Q: What does r2SCAN+rVV10 give for CuIn$_{5}$Te$_{8}$ in I$\bar{4}$m2 (temperature: 300)?
A: The lattice contribution to the c-axis thermal conductivity at room temperature from Boltzmann transport theory at the r2SCAN level is 3.01 W/(m·K).